Computed values

Si (I-43m)
functional: HSE06
computed band gap: 1.92 eV
measured: Si (Fd-3m): band gap 1.14 eV (undoped)

MgLa2Cu4Si3 (C222), Al substituting for Si (5-fold site), 1 in 9
functional: PET-OMAD-S (machine-learned potential)
energy of substitution: 0.79 eV

Al5N2As2Sb (R3m)
functional: PET-OMAD-S (machine-learned potential)
lowest zone-center optical phonon frequency (negative if imaginary): 42.28 cm⁻¹

Sc6O (P-31m), (10-10) surface, ending in 2 Sc over Sc2O
functional: r2SCAN
surface formation energy: 1.37 J m-2

tetragonal AlGaAs2 (112) [zincblende (110)]/tetragonal AlInP2 (112) [zincblende (110)] junction, fit 2
functional: HSE06
remark: not checked against measurements
valence band offset (AlGaAs2 relative to AlInP2): 0.40 eV
conduction band offset (AlGaAs2 relative to AlInP2): -0.02 eV

ScHf3C2Se2 (P3m1)
functional: r2SCAN
average QTAIM charge of Sc: 1.65 e
average QTAIM charge of Hf: 1.85 e
average QTAIM charge of C: -2.28 e
average QTAIM charge of Se: -1.32 e

SnCd2SiAs4 (I-42m)
functional: r2SCAN with spin–orbit coupling
remark: The undoped crystal's own electrons and holes change the coefficient by 10 μV/K or more up to 10¹⁹ per cm³ at 300 K, up to 10²⁰ at 600 K and up to 10²⁰ at 900 K, and the second set's often at heavier doping and lower temperature too. Those values, of which some even have their sign reversed, hang on the gap, and on giving electrons and holes the same relaxation time. r2SCAN usually makes a gap too narrow
electrical conductivity per relaxation time σ/τ of the undoped material at 300 K: 1.2 ×10¹⁸ per Ω m s
electrical conductivity per relaxation time σ/τ of the undoped material at 600 K: 4.5 ×10¹⁸ per Ω m s
electrical conductivity per relaxation time σ/τ of the undoped material at 900 K: 9.1 ×10¹⁸ per Ω m s

tetragonal ZrO2 (100)/tetragonal Ba2ZrS4 (001), fit 2
functional: r2SCAN+rVV10
work of separation: 0.698 J m-2
shortest distance across the interface: 2.63 Å
interface dipole potential step ΔV: 0.563 eV

AlSiAsS (P3m1)
functional: r2SCAN+rVV10
rms atomic displacement of aluminum per Cartesian direction at 0 K: 0.054 Å
rms atomic displacement of silicon per Cartesian direction at 0 K: 0.051 Å
rms atomic displacement of arsenic per Cartesian direction at 0 K: 0.044 Å
rms atomic displacement of sulfur per Cartesian direction at 0 K: 0.053 Å

ZrMnSe4 (C2/m)
functional: r2SCAN with spin–orbit coupling
magnetization due to electron spin: 0.25 T

Au4Mg2YLa (R-3m)
functional: r2SCAN
volume-normalized absorption cross section of a small nanosphere in water (400–700 nm): 29 μm²/μm³
volume-normalized absorption cross section of a small nanosphere in water (700–1350 nm): 4.8 μm²/μm³

Sn7Ir5 (I4mm)
functional: r2SCAN
superconducting critical temperature Tc at μ* = 0.10: 0.42 K
superconducting critical temperature Tc at μ* = 0.16: 0.00 K